{"formula": "GaIn4P5", "sg": "R3m, No. 160", "xc": "PET-OMat-S (machine-learned potential)", "volume of the unit cell (hexagonal axes) [Å³]": 760.0, "number of formula units Z": 3}
{"formula": "AlGa4N5", "sg": "R3m, No. 160", "xc": "PET-MAD-S 1.6 (machine-learned potential)", "volume of the unit cell (hexagonal axes) [Å³]": 335.6, "number of formula units Z": 3, "volume per atom [Å³]": 11.19}
{"formula": "Y2Ag2HfZrS8", "sg": "C2/m", "xc": "SCAN+rVV10", "volume of the unit cell [Å³]": 645.9, "number of formula units Z": 2}
{"formula": "Al2CoZr6", "sg": "P-62m, No. 189", "xc": "DFT (PBEsol)", "volume of the unit cell [Å³]": 175.7, "number of atoms in the cell": 9}
{"formula": "dimagnesium titanate (Mg2TiO4)", "sg": "Imma, No. 74", "xc": "hybrid DFT (HSE06)", "volume of the unit cell [Å³]": 597.5, "number of formula units Z": 8}
{"formula": "δ-tungsten mononitride", "sg": "P-6m2, No. 187", "xc": "CHGNet 0.3.0 (machine-learned potential)", "volume of the unit cell [Å³]": 20.80, "number of formula units Z": 1}
{"formula": "InZnTi4O2", "sg": "P-6m2, No. 187", "xc": "DFT (PBEsol)", "volume of the unit cell (Z = 1) [Å³]": 106.6}
{"formula": "GaAl3Sb4", "sg": "P-4m2", "xc": "DFT (LDA)", "volume of the unit cell [Å³]": 225.7, "number of formula units Z": 1}
{"formula": "cubic rhenium(VI) oxide", "sg": "Pm-3m, No. 221", "xc": "TPSS", "volume of the unit cell (Z = 1) [Å³]": 54.52, "volume per atom [Å³]": 13.63}
{"formula": "Zn2MgAs2", "sg": "P-3m1, No. 164", "xc": "DFT (r2SCAN)", "volume of the unit cell (Z = 1) [Å³]": 95.05}
{"formula": "Co6FeSb", "sg": "P4/mmm, No. 123", "xc": "PET-OMat-S (machine-learned potential)", "volume of the unit cell (8 atoms) [Å³]": 94.97, "volume per atom [Å³]": 11.87}
{"formula": "wurtzite indium monophosphide", "sg": "P6_3mc, No. 186", "xc": "WC", "volume of the unit cell (4 atoms) [Å³]": 103.6, "volume per atom [Å³]": 25.89}